Calculations on Mn3SiS2F6 in C2, no. 5 (at 300 K) with r²SCAN+U yield a phonon frequency below which 50% of the heat is carried for a grain size of 100 nm of 68 cm⁻¹ and a phonon frequency below which 90% of the heat is carried for a grain size of 100 nm of 297 cm⁻¹.
With DFT-r2SCAN, we obtain for ZnWTi2 in Fm-3m, no. 225 a mean Bader charge on titanium atoms of 1.21 e, a mean Bader charge on tungsten atoms of -1.66 e and a mean Bader charge on zinc atoms of -0.76 e.
With DFT-r2SCAN, we obtain for K2C2O4 in Pbam a bulk modulus of 36 GPa.
Calculations on ZnPt2Sc in I4/mmm, no. 139 (-2.25% uniaxial strain along [100]) with MACE-MPA-0 (machine-learned potential) yield a lowest Γ-point phonon frequency excluding acoustic modes (imaginary reported as negative) of 89.96 cm⁻¹.
With DFT-HSE06, we obtain for a B–Li defect pair (B_{Ga}–Li_{Ga}) in GaN an Eb (> 0 is attractive) for EF at midgap of 0.19 eV, an Eb (> 0 is attractive) for EF at the CBM of 0.19 eV and an Eb (> 0 is attractive) for neutral defects of 0.53 eV.
With DFT-PBEsol, we obtain for SrAl4Ga2 in Pmm2 a volume of 21 Å³ per atom.
Calculations on WNbB3 in Cmcm, no. 63 with the bands' velocities (r²SCAN, with PBEsol's spin-orbit correction) yield a ħω_p (r²SCAN) of 5.61 eV.
Calculations on amorphous Si-Y-O-N (cation ratio Si:Y = 61:39, N/(N+O) = 0.2) with r²SCAN+rVV10 (remark: a learned potential made the glass) yield a harmonic lattice specific heat CV at 500 K of 0.703 J/g·K and a harmonic lattice specific heat CV at 600 K of 0.740 J/g·K.
With r²SCAN+rVV10, we obtain for C8H17ClF2N3O2P in P-1, no. 2 a distance to the convex hull of 223 meV per atom, an atomization energy per atom of 4.25 eV atom⁻¹ and a D_calc of 1.53 g/cc.
With r²SCAN+rVV10, we obtain for orthorhombic ScGe2(010) on top of orthorhombic antiperovskite Ba3GeO(010) a d_min (film–substrate) of 1.83 angstrom and an interface dipole of 3.10 eV.
Calculations on InMnK2Br6 in P-1, no. 2 with r²SCAN+U+rVV10 yield a volume of 31 Å³ per atom.
Calculations on Be2B2O5 in P2_1, no. 4 (temperature: 300) with DFT-r2SCAN yield a maximum directional lattice thermal conductivity at 300 K from the Boltzmann transport equation with r2SCAN of 101.38 W/mK, a Tr(κL)/3 of the isotopically pure material at 300 K (BTE, r2SCAN functional) of 78.42 W/mK, a 4ph scattering rate Γ_4ph normalised by the total rate for heat-carrying modes at 300 K (BTE with r2SCAN force constants) of 2.0 %, a phonon mean free path at which the normalized cumulative κL reaches 0.5 (BTE with r2SCAN, T = 300 K) of 151.0 nm, a κ_lat along the a axis at 300 K from the phonon Boltzmann equation in r2SCAN of 66.78 W/mK and a BTE-calculated b-direction phonon thermal conductivity κph at 300 K in r2SCAN of 101.38 W/mK.
Calculations on ZrPbK2Te4 in P2/m, no. 10 with r²SCAN+rVV10 shifted to the HSE06 gap yield a calculated excess of the optical onset over the energy gap of 0.44 eV, a direct-transition absorption onset at α = 10 × 10⁴ cm⁻¹ of 1.77 eV and an ideal PCE at 0.5 μm absorber thickness (direct transitions only) of 16.9 %.
Calculations on Pd4Al3Si in R3 with DFT-r2SCAN yield a L* value of 77, a color coordinate a* of -2, a b* value of 3 and a CIELAB chroma of 3.
With r²SCAN+rVV10 with HSE06 band edges, we obtain for cubic PbSe(110)/bixbyite Gd2O3(110) (remark: 4f levels left out) a VBM of PbSe relative to Gd2O3 of 2.25 eV.
With DFT-PBEsol, we obtain for Ti2CaSrF10 in C2, no. 5 an isotropic aggregate VP of 5.813 km/s, a polycrystalline shear wave velocity of 2.928 km/s and a Debye temperature ΘD from the average sound velocity of 391.8 K.
With r²SCAN+rVV10, we obtain for amorphous SiAlOx (Si:Al = 81:19) (remark: a learned potential made the glass) a material density of 2.299 g/cc, an elastic modulus of 73.914 GPa, an avg. CN of cations of 4.000, an average bond length d_avg of 1.640 angstrom and a formation energy of -2.993 eV atom⁻¹.
Calculations on AlCu in P2_1/m, no. 11 with DFT-r2SCAN yield a Cu 3d partial density of states at the Fermi level per eV per Cu atom of 0.054 and an Al 3p partial density of states at the Fermi level per eV per Al atom of 0.22.
With DFT-r2SCAN, we obtain for Mg5SrP4 in P-3m1, no. 164 a modulus of elasticity in shear of 35.0 GPa, a Young's modulus E of 88.3 GPa, a Poisson's ratio of 0.26, a D_calc of 2.60 g/cc, a bulk modulus B of 61.7 GPa and a universal anisotropy index A^U of 0.64.
Calculations on Li3Rb2F5 in Ibam, no. 72 with DFT-r2SCAN yield an electron effective mass of 0.71 m_0.
Calculations on cubic SiGe(110)/tetragonal CuGaSe2(110) with DFT-HSE06 (remark: not checked against measurements) yield a VBM of SiGe relative to CuGaSe2 of 0.74 eV.
With r²SCAN+rVV10, we obtain for C8H12O2 in P-1 a modulus of elasticity in shear of 6.1 GPa, a Young's modulus E of 15.5 GPa, a Poisson's ratio of 0.28, a D_calc of 1.34 g/cc, a bulk modulus B of 11.5 GPa and a universal anisotropy index A^U of 3.3.
With r²SCAN+U+rVV10, we obtain for CrInTl2Br6 in P2_1/c, no. 14 a distance to the convex hull of 49 meV per atom, a D_calc of 5.65 g/cc and a spin-orbit-corrected formation energy per atom of -0.872 eV atom⁻¹.
With PBEsol + SOC, we obtain for Pt3Pa in P6_3/mmc, no. 194 a ħω_max of 20 meV.
Calculations on Pt4PdCoFe2 in P4mm, no. 99 with DFT-r2SCAN yield an iron 3d occupation number per atom of 6.5, a centre of gravity of the occupied Fe 3d states with respect to the Fermi energy of -3.35 eV, a cobalt 3d occupation number per atom of 7.6, a centre of gravity of the occupied Co 3d states with respect to the Fermi energy of -2.78 eV, a palladium 4d occupation number per atom of 9.3 and a centre of gravity of the occupied Pd 4d states with respect to the Fermi energy of -2.61 eV.
With DFT-PBEsol, we obtain for Al6PdCo5 in Cmmm, no. 65 (+0.5% uniaxial strain along [010]) a volume of 12 Å³ per atom.
With DFT-r2SCAN, we obtain for Cu3Mg4 in I4/mmm, no. 139 a Cu 3d partial density of states at the Fermi level per eV per Cu atom of 0.056.
With HSE06 + SOC, we obtain for holes in cotunnite-type CaH2 in Pnma, no. 62 a Seebeck coefficient S at T = 300 K and doping concentration 1e+18 cm⁻³ of 621 uV/K, a Seebeck coefficient S at T = 300 K and doping concentration 1e+19 cm⁻³ of 423 uV/K, a Seebeck coefficient S at T = 300 K and doping concentration 1e+20 cm⁻³ of 235 uV/K and a Seebeck coefficient S at T = 300 K and doping concentration 1e+21 cm⁻³ of 88 uV/K.
With TPSS, we obtain for Al2NiPt in Fm-3m, no. 225 an electronic density of states near the Fermi level (within about 0.2 eV) of 0.379 states/eV per atom and a Fermi velocity averaged over the Fermi surface of 8.140 10⁵ m/s.
With DFT-r2SCAN, we obtain for AlRhO3 in P63/mmc an E_form of -2.1 eV atom⁻¹.
With r²SCAN+rVV10, we obtain for Rh4ScMg in F-43m, no. 216 (on the lattice of MgLaRh4) an electronic density of states near the Fermi level (within about 0.2 eV) of 0.796 states/eV per atom.
Calculations on Y4SiTe3 in P2/c, no. 13 with r²SCAN+rVV10 yield a plasma frequency of 3.15 eV, an rms band velocity at the Fermi level of 5.40 ×10⁵ m/s, a ρ0 × λ of 28.3 ×10⁻¹⁶ Ω m², a lowest free-carrier plasma energy of 2.64 eV, a largest principal plasma frequency of 3.84 eV and a resistivity–mean free path product along the best axis of 20.1 ×10⁻¹⁶ Ω m².